When monoclinic calcium iron fluoride CaFeF4 (space group C2/c, monoclinic) is calculated with r2SCAN+U, the rms displacement at 298 K (Ca, a) is 0.089 Å, the rms displacement at 298 K (Ca, b) is 0.085 Å, the rms displacement at 298 K (Ca, c) is 0.090 Å, the rms displacement at 298 K (Fe, a) is 0.086 Å, the rms displacement at 298 K (Fe, b) is 0.094 Å and the rms displacement at 298 K (Fe, c) is 0.077 Å. When monoclinic Na2Tl2B10O17 (space group C2/c, monoclinic) is calculated with r²SCAN, the rms displacement at 298 K (B, a) is 0.122 Å, the rms displacement at 298 K (B, b) is 0.091 Å, the rms displacement at 298 K (B, c) is 0.094 Å, the rms displacement at 298 K (O, a) is 0.147 Å, the rms displacement at 298 K (O, b) is 0.108 Å and the rms displacement at 298 K (O, c) is 0.112 Å. When Ba2CuO2F2 (space group I4/mmm) is calculated with r²SCAN, the rms displacement at 298 K (F, c) is 0.108 Å and the rms displacement at 298 K (F, perpendicular to c) is 0.137 Å. When tetragonal Ca4SbPO (space group I4mm, tetragonal) is calculated with r²SCAN, the rms displacement at 298 K (O, c) is 0.108 Å and the rms displacement at 298 K (O, perpendicular to c) is 0.077 Å. We ran r2SCAN+rVV10 on CdS (space group P63mc) and found that its rms displacement at 298 K (Cd, c) is 0.141 Å, its rms displacement at 298 K (Cd, perpendicular to c) is 0.137 Å, its rms displacement at 298 K (S, c) is 0.126 Å and its rms displacement at 298 K (S, perpendicular to c) is 0.123 Å. We ran r2SCAN+U on monoclinic cesium chromium oxide Cs6Cr2O7 (space group P21/c, monoclinic) and found that its rms displacement at 298 K (Cs, a) is 0.141 Å, its rms displacement at 298 K (Cs, b) is 0.139 Å, its rms displacement at 298 K (Cs, c) is 0.149 Å, its rms displacement at 298 K (Cr, a) is 0.112 Å, its rms displacement at 298 K (Cr, b) is 0.097 Å and its rms displacement at 298 K (Cr, c) is 0.112 Å. We ran r²SCAN on LiMgAlF6 (space group P321) and found that its rms displacement at 298 K (Li, c) is 0.118 Å, its rms displacement at 298 K (Li, perpendicular to c) is 0.111 Å, its rms displacement at 298 K (Mg, c) is 0.077 Å, its rms displacement at 298 K (Mg, perpendicular to c) is 0.078 Å, its rms displacement at 298 K (Al, c) is 0.075 Å and its rms displacement at 298 K (Al, perpendicular to c) is 0.070 Å. We ran r²SCAN on Zn3GaAlSe6 (space group R3) and found that its rms displacement at 298 K (Se, c) is 0.101 Å and its rms displacement at 298 K (Se, perpendicular to c) is 0.102 Å. We ran r²SCAN on M-type LuTaO4 and found that its rms displacement at 298 K (Lu, a) is 0.063 Å, its rms displacement at 298 K (Lu, b) is 0.062 Å, its rms displacement at 298 K (Lu, c) is 0.064 Å, its rms displacement at 298 K (Ta, a) is 0.057 Å, its rms displacement at 298 K (Ta, b) is 0.060 Å and its rms displacement at 298 K (Ta, c) is 0.052 Å. We ran r²SCAN on La3ONSe2 (space group C2/m) and found that its rms displacement at 298 K (La, a) is 0.084 Å, its rms displacement at 298 K (La, b) is 0.078 Å, its rms displacement at 298 K (La, c) is 0.084 Å, its rms displacement at 298 K (O, a) is 0.089 Å, its rms displacement at 298 K (O, b) is 0.092 Å and its rms displacement at 298 K (O, c) is 0.097 Å. We ran r²SCAN on triclinic potassium europium molybdenum oxide KEuMo2O8 (space group P-1, triclinic) and found that its rms displacement at 298 K (K, a) is 0.139 Å, its rms displacement at 298 K (K, b) is 0.118 Å, its rms displacement at 298 K (K, c) is 0.116 Å, its rms displacement at 298 K (Eu, a) is 0.081 Å, its rms displacement at 298 K (Eu, b) is 0.080 Å and its rms displacement at 298 K (Eu, c) is 0.088 Å. When orthorhombic potassium nickel sulfide K2Ni3S4 (space group Fddd, orthorhombic) is calculated with r²SCAN, the rms displacement at 298 K (S, a) is 0.120 Å, the rms displacement at 298 K (S, b) is 0.121 Å and the rms displacement at 298 K (S, c) is 0.122 Å. When YFeSi (space group P4/nmm) is calculated with r²SCAN, the rms displacement at 298 K (Y, c) is 0.077 Å, the rms displacement at 298 K (Y, perpendicular to c) is 0.073 Å, the rms displacement at 298 K (Fe, c) is 0.071 Å, the rms displacement at 298 K (Fe, perpendicular to c) is 0.085 Å, the rms displacement at 298 K (Si, c) is 0.091 Å and the rms displacement at 298 K (Si, perpendicular to c) is 0.074 Å. We ran r²SCAN on orthorhombic barium niobium fluoride Ba3NbF10 (space group Cmcm, orthorhombic) and found that its rms displacement at 298 K (F, a) is 0.108 Å, its rms displacement at 298 K (F, b) is 0.124 Å and its rms displacement at 298 K (F, c) is 0.118 Å. When AgMg2AlS4 (space group I-42m) is calculated with r²SCAN, the rms displacement at 298 K (S, c) is 0.109 Å and the rms displacement at 298 K (S, perpendicular to c) is 0.105 Å. When Ga3AlN4 (space group Pm) is calculated with r²SCAN, the rms displacement at 298 K (N, a) is 0.061 Å, the rms displacement at 298 K (N, b) is 0.061 Å and the rms displacement at 298 K (N, c) is 0.060 Å.